First-principles data

We ran PBEsol on chalcopyrite MgSiP2 (+2% uniaxial strain along [100]) and found that its strain-induced change in total energy is 1.794 meV/atom and its uniaxial stress (+ tensile, − compressive) is 1.428 GPa.